Simulation summary

According to DFT (r2SCAN), Zn5SeS4 [P3m1] has a refractive index for light polarized perpendicular to the c axis of 2.352 and a refractive index for light polarized along the c axis of 2.372.
At the DFT (r2SCAN) level, Sc3BO6 [Cmc2_1] shows a refractive index for polarisation parallel to the a-axis of 2.080, a n (E ∥ b) of 2.031 and a refractive index for light polarized along the c axis of 2.077.
At the r²SCAN and r²SCAN+rVV10 level, BaCaMgSbP [Cmc2_1] shows a refractive index for polarisation parallel to the a-axis of 2.858, a n (E ∥ b) of 2.867 and a refractive index for light polarized along the c axis of 2.890.
At the DFT (r2SCAN) level, MgCd2ZnSe4 [I-4] shows a refractive index for light polarized perpendicular to the c axis of 2.407 and a refractive index for light polarized along the c axis of 2.388.